Q: What does r2SCAN + spin-orbit coupling give for electrons in the conduction band of cubic IrAs3 [#204] (remark: The undoped crystal's own electrons and holes change the coefficient by 10 μV/K or more up to 10¹⁹ per cm³ at 600 K and up to 10¹⁹ at 900 K, and the second set's often at heavier doping and lower temperature too. Those values, of which some even have their sign reversed, hang on the gap, and on giving electrons and holes the same relaxation time. r2SCAN usually makes a gap too narrow. HSE06 gives these bands a gap of 0.78 eV)?
A: The highest power factor over relaxation time (300 K) is 22 ×10¹⁰ W/(m K² s), the highest power factor over relaxation time (600 K) is 49 ×10¹⁰ W/(m K² s) and the highest power factor over relaxation time (900 K) is 68 ×10¹⁰ W/(m K² s).

Task: estimate the HSE06 + spin-orbit coupling result for hole transport in monoclinic HfVO4F [#12] (remark: The holes are so heavy that they may hop rather than move in bands, which the calculation assumes).
Answer: highest power factor over relaxation time (300 K) 12 ×10¹⁰ W/(m K² s), highest power factor over relaxation time (600 K) 11 ×10¹⁰ W/(m K² s) and highest power factor over relaxation time (900 K) 9.6 ×10¹⁰ W/(m K² s)